When 3R-CaSi2 (space group R-3m) (+2.4% uniaxial strain along [11-20], other dimensions held) is calculated with PBEsol (remark: doubtful: the k-mesh, or the interpolation on it, may be too coarse), the e-ph coupling constant is 0.174.